Computed values

We ran r2SCAN+U on UPmBa2O6 (space group Fm-3m, No. 225) and found that its U spin moment magnitude (with SOC, without 4f moments) is 0.88 μ_B. When Sn2CoTb (space group P-1, No. 2) is calculated with r2SCAN, the Co spin moment magnitude (with SOC, without 4f moments) is 1.11 μ_B. We ran r2SCAN on Dy2NpN4 (space group Pbam) and found that its Np spin moment magnitude (with SOC, without 4f moments) is 0.96 μ_B.